Simulation summary

Crystal; Space group; Functional; Result
Li2YScS4; P2/m; DFT-r2SCAN; "electrons per atom (filled shells, Y 4d) 1.8; electrons per atom (filled shells, Sc 3d) 1.6; electrons per atom (filled shells, S 3p) 4.9; band centre from the valence band top (filled shells, S 3p) -1.90 eV"
hexagonal InPtHo; P-62m; DFT-r2SCAN; "electrons per atom (filled shells, In 5p) 2.2; band centre from the Fermi level (filled shells, In 5p) -2.82 eV"
orthorhombic Al3Au8Cu2; Cmmm; DFT-r2SCAN; "electrons per atom (filled shells, Cu 3d) 9.8; band centre from the Fermi level (filled shells, Cu 3d) -2.59 eV; electrons per atom (filled shells, Au 5d) 9.7; band centre from the Fermi level (filled shells, Au 5d) -5.06 eV; electrons per atom (filled shells, Al 3p) 2.4; band centre from the Fermi level (filled shells, Al 3p) -4.77 eV"
Sc4Os7Ge6; Im-3m; DFT-r2SCAN; "electrons per atom (filled shells, Sc 3d) 1.9; band centre from the Fermi level (filled shells, Sc 3d) -2.50 eV; electrons per atom (filled shells, Os 5d) 7.1; band centre from the Fermi level (filled shells, Os 5d) -2.63 eV; electrons per atom (filled shells, Ge 4s) 1.4; band centre from the Fermi level (filled shells, Ge 4s) -9.28 eV"
cubic SnZnRu2; Fm-3m; DFT-r2SCAN; "electrons per atom (filled shells, Sn 5p) 2.7; band centre from the Fermi level (filled shells, Sn 5p) -3.98 eV"
tetragonal GaZnPdIr; P4mm; DFT-r2SCAN; "electrons per atom (filled shells, Ir 5d) 8.3; band centre from the Fermi level (filled shells, Ir 5d) -3.25 eV; electrons per atom (filled shells, Pd 4d) 9.4; band centre from the Fermi level (filled shells, Pd 4d) -3.80 eV; electrons per atom (filled shells, Zn 3d) 10; band centre from the Fermi level (filled shells, Zn 3d) -7.64 eV"
cubic AlNiFeV; F-43m; DFT-r2SCAN; "electrons per atom (filled shells, V 3d) 3.9; band centre from the Fermi level (filled shells, V 3d) -2.29 eV; electrons per atom (filled shells, Fe 3d) 7.0; band centre from the Fermi level (filled shells, Fe 3d) -1.85 eV; electrons per atom (filled shells, Ni 3d) 8.8; band centre from the Fermi level (filled shells, Ni 3d) -2.81 eV"
orthorhombic In5Pd6Ba3; Immm; DFT-r2SCAN; "electrons per atom (filled shells, Ba 5p) 5.9; band centre from the Fermi level (filled shells, Ba 5p) -13.73 eV; electrons per atom (filled shells, Pd 4d) 9.4; band centre from the Fermi level (filled shells, Pd 4d) -2.84 eV; electrons per atom (filled shells, In 5s) 1.4; band centre from the Fermi level (filled shells, In 5s) -5.48 eV"
triclinic Sn5O10P2; P-1; DFT-r2SCAN; "electrons per atom (filled shells, O 2p) 5.0; band centre from the valence band top (filled shells, O 2p) -4.03 eV"
CaCo4P2; P42/mnm; DFT-r2SCAN; "electrons per atom (filled shells, Co 3d) 7.9; band centre from the Fermi level (filled shells, Co 3d) -2.00 eV; electrons per atom (filled shells, P 3p) 4.0; band centre from the Fermi level (filled shells, P 3p) -4.56 eV"
FePtBr6; C2/c; r2SCAN+U+rVV10; "electrons per atom (filled shells, Fe 3d) 6.2; band centre from the valence band top (filled shells, Fe 3d) -3.54 eV; electrons per atom (filled shells, Pt 5d) 8.3; band centre from the valence band top (filled shells, Pt 5d) -3.78 eV; electrons per atom (filled shells, Br 4p) 5.3; band centre from the valence band top (filled shells, Br 4p) -2.28 eV"
orthorhombic BiSr2Sb2; Immm; r2SCAN+rVV10; "electrons per atom (filled shells, Bi 6s) 1.9; band centre from the Fermi level (filled shells, Bi 6s) -10.85 eV; electrons per atom (filled shells, Bi 6p) 3.6; band centre from the Fermi level (filled shells, Bi 6p) -2.42 eV; electrons per atom (filled shells, Sb 5s) 1.8; band centre from the Fermi level (filled shells, Sb 5s) -8.98 eV"
monoclinic Nd4CuTe5O15Cl3; C2; DFT-r2SCAN; "electrons per atom (filled shells, Te 5p) 1.9; band centre from the valence band top (filled shells, Te 5p) -6.21 eV; electrons per atom (filled shells, Cl 3p) 5.6; band centre from the valence band top (filled shells, Cl 3p) -3.79 eV; electrons per atom (filled shells, O 2p) 4.9; band centre from the valence band top (filled shells, O 2p) -4.58 eV"
La3Al2RhO9; P-3m1; DFT-r2SCAN; "electrons per atom (filled shells, La 5d) 1.1; band centre from the valence band top (filled shells, La 5d) -4.07 eV; electrons per atom (filled shells, La 4f) 0.2; band centre from the valence band top (filled shells, La 4f) -2.92 eV; electrons per atom (filled shells, Al 3p) 0.6; band centre from the valence band top (filled shells, Al 3p) -5.52 eV"
tetragonal Zn2Co5FeB2; P4/mbm; DFT-r2SCAN; "electrons per atom (filled shells, Fe 3d) 6.6; band centre from the Fermi level (filled shells, Fe 3d) -3.23 eV; electrons per atom (filled shells, Co 3d) 7.9; band centre from the Fermi level (filled shells, Co 3d) -2.12 eV; electrons per atom (filled shells, Zn 3d) 10; band centre from the Fermi level (filled shells, Zn 3d) -7.30 eV"
triclinic AgGeF6; P-1; DFT-r2SCAN; "electrons per atom (filled shells, Ag 4d) 9.3; band centre from the valence band top (filled shells, Ag 4d) -1.95 eV; electrons per atom (filled shells, Ge 4s) 0.5; band centre from the valence band top (filled shells, Ge 4s) -7.83 eV; electrons per atom (filled shells, Ge 4p) 0.7; band centre from the valence band top (filled shells, Ge 4p) -4.91 eV"